crystal  symmetry  theory  net moment [μB/formula unit]
LiScBr4  P2/m  r2SCAN+rVV10  0.00